First-principles data

| Compound | Symmetry | Method | Result | expt. |
|---|---|---|---|---|
| Yb$_{2}$PtGe$_{6}$ | Amm2, no. 38 | r²SCAN | convex hull distance ΔE$_{hull}$ 112 meV atom⁻¹; E$_{coh}$ 4.14 eV/atom; DOS at E$_{F}$ 0.62 per eV per atom; unenhanced Sommerfeld coefficient γ 13.05 mJ/(mol K²); density ρ 8.94 g/cm^3; DFT+SOC formation energy -0.478 eV/atom | - |
| V$_{2}$Si | Pnma, no. 62 | r²SCAN | convex hull distance ΔE$_{hull}$ 40 meV atom⁻¹; E$_{coh}$ 5.21 eV/atom; DOS at E$_{F}$ 0.25 per eV per atom; unenhanced Sommerfeld coefficient γ 1.77 mJ/(mol K²); density ρ 5.41 g/cm^3 | V2Si (phase not stated): density = 5.48 g/cm³ (288 to 298 K) |
| SrCu$_{6}$Sn$_{2}$ | P4/mmm, no. 123 | r²SCAN | convex hull distance ΔE$_{hull}$ 98 meV atom⁻¹; E$_{coh}$ 3.63 eV/atom; DOS at E$_{F}$ 0.30 per eV per atom; unenhanced Sommerfeld coefficient γ 6.39 mJ/(mol K²); density ρ 7.42 g/cm^3; DFT+SOC formation energy -0.110 eV/atom | - |
| TaCo$_{2}$ | Fd$\bar{3}$m, no. 227 | PBEsol+DMFT | electronic specific heat coefficient C$_{el}$/T 17.448 mJ/(mol K²) | - |
| orthorhombic perovskite yttrium cobaltite (YCoO3) | - | r²SCAN+U | phonon contribution to the entropy (T = 50 K) 3.0 J/(mol K); phonon contribution to the entropy (T = 100 K) 15.0 J/(mol K); phonon contribution to the entropy (T = 200 K) 49.0 J/(mol K); phonon contribution to the entropy (T = 298 K) 82.0 J/(mol K); phonon contribution to the entropy (T = 600 K) 155.5 J/(mol K); phonon contribution to the entropy (T = 1000 K) 216.0 J/(mol K) | - |
| La$_{4}$N$_{2}$Se$_{3}$ | C2/c, no. 15 | r²SCAN+rVV10 | phonon contribution to the entropy (T = 50 K) 38.7 J/(mol K); phonon contribution to the entropy (T = 100 K) 114.3 J/(mol K); phonon contribution to the entropy (T = 200 K) 229.5 J/(mol K); phonon contribution to the entropy (T = 298 K) 308.7 J/(mol K); phonon contribution to the entropy (T = 600 K) 458.1 J/(mol K); phonon contribution to the entropy (T = 1000 K) 570.6 J/(mol K) | - |
| CsAgF$_{3}$ | I4/mmm, no. 139 | r²SCAN | convex hull distance ΔE$_{hull}$ 0.0 meV atom⁻¹; E$_{coh}$ 3.32 eV/atom; DOS at E$_{F}$ 0.17 per eV per atom; unenhanced Sommerfeld coefficient γ 2.05 mJ/(mol K²); density ρ 5.61 g/cm^3 | - |
| EuMoF$_{6}$ | R$\bar{3}$, no. 148 | r²SCAN+U | convex hull distance ΔE$_{hull}$ 46 meV atom⁻¹; DOS at E$_{F}$ 0.43 per eV per atom; unenhanced Sommerfeld coefficient γ 8.08 mJ/(mol K²); density ρ 4.43 g/cm^3 | - |
| La$_{2}$RhP | Amm2, no. 38 | r²SCAN | convex hull distance ΔE$_{hull}$ 124 meV atom⁻¹; E$_{coh}$ 5.37 eV/atom; DOS at E$_{F}$ 0.18 per eV per atom; unenhanced Sommerfeld coefficient γ 1.68 mJ/(mol K²); density ρ 6.98 g/cm^3 | - |
| Ca$_{4}$PtN | C2/c, no. 15 | r²SCAN | convex hull distance ΔE$_{hull}$ 93 meV atom⁻¹; E$_{coh}$ 3.90 eV/atom; DOS at E$_{F}$ 0.40 per eV per atom; unenhanced Sommerfeld coefficient γ 5.58 mJ/(mol K²); density ρ 4.15 g/cm^3; DFT+SOC formation energy -0.747 eV/atom | - |
| Ta$_{4}$AuGaC$_{2}$ | P$\bar{6}$m2, no. 187 | r²SCAN | convex hull distance ΔE$_{hull}$ 37 meV atom⁻¹; E$_{coh}$ 7.21 eV/atom; DOS at E$_{F}$ 0.34 per eV per atom; unenhanced Sommerfeld coefficient γ 6.40 mJ/(mol K²); density ρ 14.55 g/cm^3; DFT+SOC formation energy -0.551 eV/atom | - |
| Ni$_{3}$Ga$_{2}$ | R$\bar{3}$m, no. 166 | r²SCAN | convex hull distance ΔE$_{hull}$ 78 meV atom⁻¹; E$_{coh}$ 4.22 eV/atom; DOS at E$_{F}$ 0.36 per eV per atom; unenhanced Sommerfeld coefficient γ 4.20 mJ/(mol K²); density ρ 8.98 g/cm^3 | - |
| PtPd$_{2}$In | P4/mmm, no. 123 | PBEsol+DMFT | electronic specific heat coefficient C$_{el}$/T 5.564 mJ/(mol K²) | - |
| Sc$_{2}$TiAl$_{3}$ | Imma, no. 74 | r²SCAN | convex hull distance ΔE$_{hull}$ 69 meV atom⁻¹; E$_{coh}$ 4.32 eV/atom; DOS at E$_{F}$ 0.49 per eV per atom; unenhanced Sommerfeld coefficient γ 6.90 mJ/(mol K²); density ρ 3.33 g/cm^3 | - |
| SrMg14VO16 | Pmmm | r²SCAN+U | phonon contribution to the entropy (T = 50 K) 10 J/(mol K); phonon contribution to the entropy (T = 100 K) 74 J/(mol K); phonon contribution to the entropy (T = 200 K) 298 J/(mol K); phonon contribution to the entropy (T = 298 K) 515 J/(mol K); phonon contribution to the entropy (T = 600 K) 998 J/(mol K); phonon contribution to the entropy (T = 1000 K) 1389 J/(mol K) | - |
| scandium oxyfluoride (ScOF) | P2$_{1}$/c, no. 14 | r²SCAN | phonon contribution to the entropy (T = 50 K) 2.4 J/(mol K); phonon contribution to the entropy (T = 100 K) 12.0 J/(mol K); phonon contribution to the entropy (T = 200 K) 36.6 J/(mol K); phonon contribution to the entropy (T = 298 K) 58.2 J/(mol K); phonon contribution to the entropy (T = 600 K) 104.1 J/(mol K); phonon contribution to the entropy (T = 1000 K) 140.7 J/(mol K) | - |